Crystal	Symmetry	Functional	Result
Ta	Im-3m, cubic	EAM (force field)	volume of the unit cell (2 atoms) 36.02 Å³
YScZnIn	F-43m, cubic	DFT (PBEsol)	unit cell volume (16 atoms) 350.4 Å³
CuNi2AgAl4	P4/mmm, tetragonal	DFT-LDA	cell volume V 101.2 Å³; number of atoms in the cell 8; volume per atom 12.65 Å³
FeCoPdNi	Pmmm, orthorhombic	DFT (PBEsol)	unit cell volume 47.09 Å³; number of atoms in the cell 4
Li4Sc2BiSbS8	P-1, triclinic	DFT (PBEsol)	volume of the unit cell 301.5 Å³; number of formula units Z 1
Cd2SeTe	P-4m2, tetragonal	DFT (PBE)	conventional cell volume 132.1 Å³; number of atoms in the cell 4; volume per atom 33.01 Å³
In4AlAs5	R3m, rhombohedral	PET-OMAD-S (machine-learned potential)	conventional cell volume (hexagonal axes) 814.5 Å³; number of formula units Z 3
Ta3Nb3PN5	C2, monoclinic	PET-OMAD-S (machine-learned potential)	unit cell volume (Z = 2) 276.9 Å³